Simulation summary

r²SCAN predicts that Fe3Co3Si2 (iron cobalt silicide) (No. 160) has a misfit strain for the best simple lattice match to InP(001) of 5.9 %.